Simulation summary

[r2SCAN] Ca4MgSr3 (space group P4/mmm, no. 123): elastic stiffness C11 = 26.8 GPa, elastic stiffness C12 = 9.2 GPa, elastic stiffness C13 = 13.6 GPa, elastic stiffness C33 = 20.7 GPa, elastic stiffness C44 = 13.6 GPa, elastic stiffness C66 = 8.9 GPa
[r2SCAN+U] β-chromium oxide hydroxide (space group Pmn2_1, no. 31): m*_DOS (electrons) = 1.9 m_0, conduction-band effective DOS at 300 K = 6.5e+19 cm^-3, energy separation to the next conduction band of the same spin = 0.06 eV, valence-band hole effective mass = 4.2 m_0, hole density-of-states effective mass = 8.4 m_0, NV (300 K) = 6.1e+20 cm^-3
[r2SCAN] In5Ir2La4 (space group P2/m, no. 10): elastic stiffness C11 = 102 GPa, elastic stiffness C12 = 41.5 GPa, elastic stiffness C13 = 44.9 GPa, elastic stiffness C22 = 80.7 GPa, elastic stiffness C23 = 53.6 GPa, elastic stiffness C33 = 94.6 GPa
[HSE06] BaCdGaF7 (space group C2/c): calculated band gap = 6.8 eV